r²SCAN+rVV10 run on film of TiSi2(021) (Cmcm) on La2Zr2O7(110) (remark: this method failed a lab check: work of separation) finished: work of separation per unit area = 0.87 J/m2
r²SCAN+rVV10 run on film of Mo2N(101) on ScPtSb(110) (remark: this method failed a lab check: work of separation) finished: work of separation per unit area = 3.15 J/m2
r²SCAN+rVV10 run on Fm-3m Ir(100) on P-3m1 TiTe2(0001) finished: work of separation per unit area = 1.90 J/m2, minimum distance across the interface d_min = 2.57 Å, work function of Ir minus that of TiTe2 = 0.72 eV
r²SCAN+rVV10 run on film of MgBr2(0001) on AgScSe2(10-10) finished: work of separation per unit area = 0.189 J/m2, minimum distance across the interface d_min = 3.74 Å, interface dipole Δ = -0.159 eV
r²SCAN+rVV10 run on film of Ti2AlN(0001) on ZnSiAs2(110) (remark: this method failed a lab check: work of separation) finished: work of separation per unit area = 3.28 J/m2
r²SCAN+rVV10 run on film of Pt2B(0001) on Au(111), lattice match 2 finished: work of separation per unit area = 3.04 J/m2, minimum distance across the interface d_min = 2.66 Å, work function of Pt2B minus that of Au = 0.188 eV
r²SCAN+rVV10 run on film of CoGa(110) on AlGaN2(100) [wurtzite (11-20)] (remark: this method failed a lab check: work of separation) finished: work of separation per unit area = 1.52 J/m2
r²SCAN+rVV10 run on film of ZrN(100) on Cu2HgGeS4(110) (remark: this method failed a lab check: work of separation) finished: work of separation per unit area = 1.78 J/m2
r²SCAN+rVV10 run on film of hexagonal CdSe(10-10) on La2O2Te(101) finished: work of separation per unit area = 0.81 J/m2, minimum distance across the interface d_min = 2.21 Å, interface dipole Δ = 2.27 eV
r²SCAN+rVV10 run on film of NaCl(100) on CaZrO3(001), lattice match 2 finished: work of separation per unit area = 0.474 J/m2, minimum distance across the interface d_min = 2.35 Å, interface dipole Δ = -0.0767 eV
r²SCAN+rVV10 run on P-3m1 HfS2(0001) on R3m InSe(0001), fit 2 finished: work of separation per unit area = 0.232 J/m2, minimum distance across the interface d_min = 3.43 Å, interface dipole Δ = 0.0677 eV
r²SCAN+rVV10 run on film of TaTe4(110) on cubic ZnS(110) (remark: this method failed a lab check: work of separation) finished: work of separation per unit area = 0.275 J/m2
r²SCAN+rVV10 run on film of LaTe(100) on MgO(100), lattice match 2 (remark: this method failed a lab check: work of separation) finished: work of separation per unit area = 0.409 J/m2
r²SCAN+rVV10 run on film of rhombohedral MoS2(0001) on hexagonal MoTe2(0001) finished: work of separation per unit area = 0.327 J/m2, minimum distance across the interface d_min = 3.67 Å, interface dipole Δ = 0.114 eV
r²SCAN+rVV10 run on film of Ti3B4(001) on InTe(100) finished: work of separation per unit area = 2.18 J/m2, minimum distance across the interface d_min = 2.88 Å, work function of Ti3B4 minus that of InTe = -0.45 eV
r²SCAN+rVV10 run on film of Si(110) on Dy2O3(110) finished: work of separation per unit area = 2.01 J/m2, minimum distance across the interface d_min = 1.69 Å, interface dipole Δ = 2.69 eV
r²SCAN+rVV10 run on R3m GeTe(11-20) on Ia-3 Gd2O3(110) finished: work of separation per unit area = 0.80 J/m2, minimum distance across the interface d_min = 1.85 Å, interface dipole Δ = 2.07 eV
r²SCAN+rVV10 run on film of Si(110) on GeSe(001) finished: work of separation per unit area = 1.35 J/m2, minimum distance across the interface d_min = 2.35 Å, interface dipole Δ = 0.667 eV
r²SCAN+rVV10 run on film of Ta2O5(100) on Zn2PN3(100) finished: work of separation per unit area = 1.94 J/m2, minimum distance across the interface d_min = 2.01 Å, interface dipole Δ = 1.34 eV
r²SCAN+rVV10 run on film of Si3Ge(110) [diamond structure (100)] on MoSe2(0001) finished: work of separation per unit area = 0.356 J/m2, minimum distance across the interface d_min = 2.50 Å, interface dipole Δ = 0.393 eV
r²SCAN+rVV10 run on film of Pt3Ge2(100) on SrAgP(0001) (remark: this method failed a lab check: work of separation) finished: work of separation per unit area = 1.98 J/m2
r²SCAN+rVV10 run on film of AgInTe2(110) on GaP(110) finished: work of separation per unit area = 0.57 J/m2, minimum distance across the interface d_min = 2.44 Å, interface dipole Δ = -0.22 eV
r²SCAN+rVV10 run on Pnma Cr3C2(001) on Pa-3 RuS2(100) (remark: this method failed a lab check: work of separation) finished: work of separation per unit area = 3.34 J/m2
r²SCAN+rVV10 run on film of VNi3(112) on MoSi2(101) finished: work of separation per unit area = 4.57 J/m2, minimum distance across the interface d_min = 2.14 Å, work function of VNi3 minus that of MoSi2 = 0.135 eV
r²SCAN+rVV10 run on P63/mmc Ti2GaC(0001) on Pm-3m Pd3Sn(111) finished: work of separation per unit area = 4.19 J/m2, minimum distance across the interface d_min = 2.45 Å, work function of Ti2GaC minus that of Pd3Sn = 0.02 eV
r²SCAN+rVV10 run on film of HfIr3(100) on BaTe3(001) (remark: this method failed a lab check: work of separation) finished: work of separation per unit area = 3.07 J/m2
r²SCAN+rVV10 run on Fm-3m NbC(100) on P-4m2 InGaP2(112) [zincblende (110)] (remark: this method failed a lab check: work of separation) finished: work of separation per unit area = 0.87 J/m2
r²SCAN+rVV10 run on CuAu(101) on RuSi(110) (caesium chloride structure) finished: interface separation energy = 2.70 J/m2, W_ad (capped at 2γ_metal) = 2.70 J/m2, interlayer distance at the interface = 2.19 Å
r²SCAN+rVV10 run on film of Bi2O2Te(101) on RbHoS2(11-20) finished: work of separation per unit area = 0.70 J/m2, minimum distance across the interface d_min = 2.23 Å
r²SCAN+rVV10 run on film of SrNb4O6(001) on Pt(100) finished: work of separation per unit area = 2.38 J/m2, minimum distance across the interface d_min = 2.54 Å, work function of SrNb4O6 minus that of Pt = -2.78 eV
r²SCAN+rVV10 run on film of hexagonal BN(0001) on CaSb2O6(11-20) finished: work of separation per unit area = 0.30 J/m2, minimum distance across the interface d_min = 2.79 Å, interface dipole Δ = -0.20 eV
r²SCAN+rVV10 run on film of InSe(0001) (P-6m2) on Zn3Mo2O9(001) finished: work of separation per unit area = 0.34 J/m2, minimum distance across the interface d_min = 2.81 Å, interface dipole Δ = -0.62 eV